DFT results

chalcopyrite ZnSiSb2 / r2SCANh / unit cell volume (Z = 4) 437.1 Å³
TiCu4Al (#65) / optB88-vdW / unit cell volume 156.3 Å³ / number of formula units Z 2
La12Zn3Al (P4/mmm) / PET-MAD-S 1.6 (machine-learned potential) / unit cell volume 475.9 Å³ / number of formula units Z 1 / volume per atom 29.74 Å³
SbAs (#62) / r²SCAN / unit cell volume (Z = 4) 229.1 Å³ / volume per atom 28.64 Å³
CaGeSe2 (#6) / r2SCAN+rVV10 / unit cell volume (4 atoms) 100.2 Å³
MgPb2ZnTe4 (#160) / r2SCAN+rVV10+SOC / unit cell volume (hexagonal axes, 24 atoms) 890.5 Å³
CaMgCdSb2 (Cm) / PET-OMAD-S (machine-learned potential) / unit cell volume (Z = 2) 276.7 Å³
PbZnCd2SSe3 (#6) / HSE06 / unit cell volume (Z = 1) 226.0 Å³
RbAuSe2 (#127) / WC / unit cell volume 227.0 Å³ / number of formula units Z 2
Cs2K2NaLi3Te4 (Fmm2) / r²SCAN / unit cell volume 1671 Å³ / number of formula units Z 4 / volume per atom 34.82 Å³
TlLaSTe (#160) / PET-MAD-S 1.6 (machine-learned potential) / unit cell volume (hexagonal axes) 406.9 Å³ / number of formula units Z 3
AgCu15Si8Se16S8 (#1) / r2SCANh / unit cell volume 947.0 Å³ / number of formula units Z 1 / volume per atom 19.73 Å³
Rb3BaNb4(PO4)8 (#12) / GGA-PBEsol / unit cell volume (96 atoms) 1505 Å³
BaTiSe3 (#186) / r2SCAN+rVV10 / unit cell volume 258.9 Å³ / number of formula units Z 2
SrGe2Te3 (#164) / r²SCAN / unit cell volume 182.5 Å³ / number of formula units Z 1
CaCd2ZnTe4 (R3m) / HISS / unit cell volume (hexagonal axes, 24 atoms) 846.7 Å³ / volume per atom 35.28 Å³
Ca3TiCAs2 (#187) / MACE-MPA-0 (machine-learned potential) / unit cell volume 160.1 Å³ / number of formula units Z 1
Ca2Cu3AlGa4 (P-4m2) / PET-OMat-S (machine-learned potential) / unit cell volume 183.5 Å³ / number of formula units Z 1 / volume per atom 18.35 Å³
CaZnO2 (#156) / LDA / unit cell volume 55.78 Å³ / number of formula units Z 1
zincblende CoN / r²SCAN / unit cell volume 76.88 Å³ / number of atoms in the cell 8
Ru2Co3 (#71) / r²SCAN / unit cell volume (Z = 2) 122.2 Å³ / volume per atom 12.22 Å³
V4GaAl3 (#12) / r²SCAN / unit cell volume 230.7 Å³ / number of formula units Z 2 / volume per atom 14.42 Å³
Cs2TiBr5I (#107) / optPBE-vdW / unit cell volume 664.0 Å³ / number of formula units Z 2
MgSrNF (R3m) / PET-MAD-S 1.6 (machine-learned potential) / unit cell volume (hexagonal axes, 12 atoms) 222.4 Å³
PbTa3C2Ge2 (#35) / GGA-PBE / unit cell volume 325.2 Å³ / number of formula units Z 2 / volume per atom 20.32 Å³
Ti3NbNi2Al6 (#10) / PET-OMat-S (machine-learned potential) / unit cell volume (12 atoms) 179.9 Å³
MgScSn6 (P4/mmm) / r²SCAN / unit cell volume 198.1 Å³ / number of atoms in the cell 8
PbAl2ZrO6 (#123) / SCAN / unit cell volume (Z = 1) 100.7 Å³
SrYZn2Ga2 (#164) / TM (remark: doubtful: the cell isn't fully relaxed) / unit cell volume 129.7 Å³ / number of formula units Z 1
In2PAs (Pm) / GGA-PBEsol / unit cell volume 321.0 Å³ / number of formula units Z 3 / volume per atom 26.75 Å³
Tl5AtBr8 (#82) / r2SCAN+rVV10 / unit cell volume (28 atoms) 950.0 Å³
TlGeN2 (#194) / MACE-MPA-0 (machine-learned potential) / unit cell volume 136.3 Å³ / number of formula units Z 2 / volume per atom 17.04 Å³